{"formula": "InGaO2", "sg": "R-3m", "xc": "DFT-PBEsol", "volume of the unit cell (hexagonal axes) [Å³]": 152.2, "number of formula units Z": 3}
{"formula": "TaTi3Si4", "sg": "Pmmm", "xc": "DFT-PBEsol", "volume of the unit cell (Z = 1) [Å³]": 116.3}
{"formula": "RbZnAs", "sg": "P4/nmm", "xc": "DFT-HSE06", "volume of the unit cell (Z = 2) [Å³]": 160.4, "volume per atom [Å³]": 26.74}
{"formula": "Mg5Se2Te3", "sg": "C2/m", "xc": "DFT-PBE", "volume of the unit cell (20 atoms) [Å³]": 487.0, "volume per atom [Å³]": 24.35}
{"formula": "tetragonal In2Se2Te", "sg": "No. 109", "xc": "r²SCAN+rVV10", "volume of the unit cell (Z = 4) [Å³]": 678.0}
{"formula": "Na2H(BH4)", "sg": "Cm", "xc": "DFT-r2SCAN", "volume of the unit cell [Å³]": 172.6, "number of formula units Z": 2}
{"formula": "orthorhombic Cl2CsCu", "sg": "No. 63", "xc": "r²SCAN+rVV10", "volume of the unit cell (16 atoms) [Å³]": 438.2}
{"formula": "CoTa2O6", "sg": "P42/mnm", "xc": "r²SCAN+U", "volume of the unit cell (Z = 2) [Å³]": 206.6, "volume per atom [Å³]": 11.48}
{"formula": "Ti(CO3)2", "sg": "P21/c", "xc": "r²SCAN+rVV10", "volume of the unit cell (Z = 2) [Å³]": 194.4}
{"formula": "Al6Pb5", "sg": "R-3c", "xc": "DFT-r2SCAN", "volume of the unit cell (hexagonal axes) [Å³]": 1781, "number of atoms in the cell": 66}
{"formula": "monoclinic NbO4Y", "sg": "No. 13", "xc": "DFT-HSE06", "volume of the unit cell [Å³]": 145.8, "number of formula units Z": 2}
{"formula": "Mo6RuAl", "sg": "Pm-3", "xc": "HSE12s", "volume of the unit cell (Z = 1) [Å³]": 119.0, "volume per atom [Å³]": 14.87}
{"formula": "ThW2O8", "sg": "I4/m", "xc": "DFT-r2SCAN", "volume of the unit cell [Å³]": 426.4, "number of formula units Z": 2}
{"formula": "monoclinic ClTe2TlU", "sg": "No. 11", "xc": "r²SCAN+rVV10", "volume of the unit cell (Z = 2) [Å³]": 358.2}
{"formula": "monoclinic AlInN4ScY", "sg": "No. 8", "xc": "PET-OMat-S (machine-learned potential)", "volume of the unit cell (Z = 2) [Å³]": 236.4}
{"formula": "monoclinic N2O2S3", "sg": "No. 15", "xc": "r²SCAN+rVV10", "volume of the unit cell [Å³]": 464.2, "number of formula units Z": 4}
{"formula": "tetragonal Ag2BiLaO2Se2", "sg": "No. 99", "xc": "SevenNet-0 (machine-learned potential)", "volume of the unit cell (8 atoms) [Å³]": 161.3}
{"formula": "monoclinic O6Sr2TaTm", "sg": "No. 14", "xc": "DFT-PBE", "volume of the unit cell [Å³]": 282.4, "number of formula units Z": 2}
{"formula": "orthorhombic CaO6Sc4", "sg": "No. 63", "xc": "DFT-r2SCAN", "volume of the unit cell (Z = 4) [Å³]": 510.4}
{"formula": "tetragonal PdRu3Sc4", "sg": "No. 123", "xc": "DFT-r2SCAN", "volume of the unit cell [Å³]": 132.6, "number of formula units Z": 1, "volume per atom [Å³]": 16.57}
{"formula": "BaTiP2", "sg": "R-3m", "xc": "PET-OMat-S (machine-learned potential)", "volume of the unit cell (hexagonal axes) [Å³]": 275.7, "number of atoms in the cell": 12, "volume per atom [Å³]": 22.98}
{"formula": "orthorhombic MoP4Ta2Ti", "sg": "No. 25", "xc": "DFT-r2SCAN", "volume of the unit cell (Z = 1) [Å³]": 122.6, "volume per atom [Å³]": 15.33}
{"formula": "tetragonal Ir3KSi3Th", "sg": "No. 129", "xc": "r²SCAN+rVV10", "volume of the unit cell [Å³]": 340.3, "number of formula units Z": 2}
{"formula": "cubic ordered In0.75Ga0.25P", "sg": "No. 215", "xc": "DFT-PBEsol", "volume of the unit cell (8 atoms) [Å³]": 191.8, "volume per atom [Å³]": 23.97}